Simulation summary

1. thenardite (Na2SO4) [Fddd]: PBE+D3(BJ) conventional cell volume (Z = 8) 702.5 Å³
2. Sc3Pb [P63/mmc]: PET-OMat-S (machine-learned potential) unit cell volume 190.2 Å³, number of formula units Z 2, volume per atom 23.77 Å³
3. CoPt3 [P4/nmm]: PBEsol cell volume V 111.7 Å³, number of atoms in the cell 8
4. zeta′-Au5Sn: PW91 cell volume (hexagonal axes, Z = 3) 342.2 Å³
5. chalcopyrite CuBSe2 [I-42d]: HSE06 conventional cell volume 271.5 Å³, number of atoms in the cell 16, volume per atom 16.97 Å³
6. Na2ZrO3 [C2/c]: HSE06 unit cell volume (48 atoms) 598.1 Å³
7. BeCd3S2Te2 [Fmm2]: PET-OMAD-S (machine-learned potential) unit cell volume (32 atoms) 827.3 Å³
8. YAlO3 [Pnma]: PET-OMat-S (machine-learned potential) cell volume V (Z = 4) 208.6 Å³, volume per atom 10.43 Å³
9. TaRh3 [P63/mmc]: r²SCAN unit cell volume (24 atoms) 346.2 Å³
10. rocksalt LiCl: HSE06+D3 unit cell volume (8 atoms) 124.7 Å³
11. MnAl [Pm-3m]: LDA volume of the unit cell (2 atoms) 23.90 Å³, volume per atom 11.95 Å³
12. Y(NH2)3 [P21/c]: r2SCAN+D3 unit cell volume 426.8 Å³, number of atoms in the cell 40, volume per atom 10.67 Å³
13. diamond-cubic Ge [Fd-3m]: r²SCAN volume of the conventional unit cell 182.7 Å³, number of atoms in the cell 8, volume per atom 22.84 Å³
14. Rh3Pt [I4/mmm]: rev-vdW-DF2 unit cell volume (Z = 2) 114.8 Å³
15. CoCu5Pd3 [Imm2]: MACE-MPA-0 (machine-learned potential) unit cell volume (18 atoms) 238.0 Å³
16. ScTi2VC4 [Cmmm]: r²SCAN unit cell volume 164.6 Å³, number of formula units Z 2, volume per atom 10.29 Å³
17. Na3BaSr2Sb2As [Amm2]: r2SCAN+rVV10 unit cell volume (18 atoms) 560.3 Å³, volume per atom 31.13 Å³
18. Tl3PbI5 [P212121]: r2SCAN+rVV10 volume of the conventional unit cell (36 atoms) 1382 Å³
19. tetragonal Mn3Ga: LDA volume of the unit cell 90.54 Å³, number of atoms in the cell 8
20. CaAgSCl [R3m]: optPBE-vdW cell volume (hexagonal axes, 12 atoms) 303.7 Å³, volume per atom 25.30 Å³
21. TiTaVMoSi8 [Pmm2]: PBE cell volume (12 atoms) 171.0 Å³
22. AlSc2InN4 [P2/m]: MACE-MPA-0 (machine-learned potential) cell volume V (8 atoms) 88.30 Å³
23. Ag2ZnGeTe4 [I-42m]: PBEsol volume of the unit cell (Z = 2) 478.1 Å³, volume per atom 29.88 Å³
24. Zn3Te2Se [Imm2]: r2SCAN+rVV10 cell volume (Z = 2) 313.4 Å³, volume per atom 26.12 Å³
25. Li2MgZnAs2 [P-4m2]: BLYP unit cell volume (6 atoms) 118.5 Å³, volume per atom 19.74 Å³
26. Hf3O4 [P21]: r²SCAN volume of the conventional unit cell (70 atoms) 905.8 Å³
27. YSc4InN6 [Pmmm]: r²SCAN volume of the conventional unit cell 145.9 Å³, number of atoms in the cell 12
28. CuBeBr3 [C222]: r2SCAN+rVV10 unit-cell volume (20 atoms) 463.4 Å³, volume per atom 23.17 Å³
29. FePt2Ni [Cmmm]: SevenNet-0 (machine-learned potential) volume of the unit cell (8 atoms) 108.5 Å³
30. ZnInAl3 [P-1]: PBEsol unit cell volume (Z = 2) 180.0 Å³, volume per atom 18.00 Å³
31. W2SSe3 [P3m1]: optB88-vdW unit cell volume 124.1 Å³, number of formula units Z 1
32. Xe [P63/mmc]: LDA volume of the unit cell 98.57 Å³, number of atoms in the cell 2